Simulation summary

According to r²SCAN, BaSrO8 [C2] has a mean separation ⟨d⟩ between barium and its 14 closest neighbors of 2.879 Å and a mean separation ⟨d⟩ between strontium and its 14 closest neighbors of 2.836 Å.